When orthorhombic ThRh5P2 [Immm] is calculated with r2SCAN, quasi-harmonic to first order, at constant pressure, with the electrons' part, if any, the heat capacity at constant pressure at 300 K by r2SCAN is 189.6 J/(mol K).

When tetragonal AgCu2PSe4 [I-42m] is calculated with r2SCAN, quasi-harmonic to first order, at constant pressure, with the electrons' part, if any, the heat capacity at constant pressure at 300 K by r2SCAN is 189.6 J/(mol K).

When orthorhombic NiMnFeS4 [Imma] is calculated with r2SCAN, quasi-harmonic to first order, at constant pressure, with the electrons' part, if any, the heat capacity at constant pressure at 300 K by r2SCAN is 161.0 J/(mol K).

We ran r2SCAN, quasi-harmonic to first order, at constant pressure, with the electrons' part, if any on orthorhombic Ni4SiB [Pnma] and found that its heat capacity at constant pressure at 300 K by r2SCAN is 133.2 J/(mol K).